Computed values

Ag5 Ni4 Sn3 (P3m1, trigonal) / GGA-PBEsol / unit cell volume 187.1 Å³ / number of formula units Z 1
Fe1 O5 Rb2 V1 (P21, monoclinic) / r²SCAN / conventional cell volume (18 atoms) 343.8 Å³ / volume per atom 19.10 Å³
B3 In1 N4 (P-6m2, hexagonal) / LDA / unit cell volume (8 atoms) 92.17 Å³
2H-Ge / GGA-PBEsol / volume of the conventional unit cell (4 atoms) 91.86 Å³